Simulation summary

| compound | space group | theory | calculated E$_g$ [eV] |
|---|---|---|---|
| CoAu3In2 | Cm | HSE06 | 0.0 |
| SnHgK2Te4 | I-42m | PBEsol | 0.3 |